First-principles data

compound & space group & theory & unit-cell volume (4 atoms) [Å³] & volume per atom [Å³] \\
\hline
ordered Sn$_{0.25}$Si$_{0.25}$Ge$_{0.5}$ & Pmm2 & LDA & 78.36 & 19.59 \\